When Th₃GeO₈ (P4/nbm) is calculated with DFT-HSE06, the unit cell volume is 325.2 Å³ and the number of atoms in the cell is 24.
When Li₂NaSeCl (I4mm) is calculated with LAK, the unit cell volume is 219.7 Å³, the number of formula units Z is 2 and the volume per atom is 21.97 Å³.
When In3AlP4 (Pm) is calculated with WC, the volume of the unit cell is 195.2 Å³ and the number of atoms in the cell is 8.
We ran DFT-PBEsol on Sr4MgZn3 (I41/amd) and found that its unit-cell volume is 945.5 Å³, its number of atoms in the cell is 32 and its volume per atom is 29.55 Å³.
When thiogallate-type Al₂CdSe₄ is calculated with DFT-r2SCAN, the unit cell volume (Z = 2) is 364.8 Å³.
We ran EAM (force field) on W₂TaTi (F4̄3m) and found that its volume of the conventional unit cell (Z = 4) is 269.0 Å³ and its volume per atom is 16.81 Å³.
We ran DFT-r2SCAN on TaRh3Al2 (P4/mmm) and found that its cell volume V (Z = 1) is 83.94 Å³ and its volume per atom is 13.99 Å³.
We ran Stillinger-Weber (force field) on Cd6HgSe7 (R3m) and found that its volume of the unit cell (hexagonal axes, Z = 3) is 1165 Å³.
When CoLuSi (P4/nmm) is calculated with DFT-r2SCAN, the cell volume V (6 atoms) is 97.08 Å³.
When Sr₃BaSi₈ (R32) is calculated with DFT-PBEsol, the unit cell volume (hexagonal axes) is 838.0 Å³ and the number of atoms in the cell is 36.
When SrMg2Sb2 (P-3m1) is calculated with MACE-MPA-0 (machine-learned potential), the unit-cell volume (Z = 1) is 153.6 Å³ and the volume per atom is 30.71 Å³.
We ran DFT-r2SCAN on TiCa₃O₅ (R3̄m) and found that its unit-cell volume (hexagonal axes) is 3141 Å³ and its number of atoms in the cell is 216.
We ran AM05 on Al₃PBi₂ (P3m1) and found that its cell volume is 334.4 Å³, its number of atoms in the cell is 12 and its volume per atom is 27.86 Å³.
We ran r²SCAN+rVV10 on In₂Se₂S (P6₁) and found that its unit-cell volume is 829.8 Å³ and its number of formula units Z is 6.
When Ru3CoNiAl5 (P4mm) is calculated with PET-OMat-S (machine-learned potential), the conventional cell volume is 129.3 Å³ and the number of atoms in the cell is 10.
We ran vdW-DF3-opt2 on RhCsSe₂ (R3̄m) and found that its cell volume V (hexagonal axes, 12 atoms) is 301.8 Å³.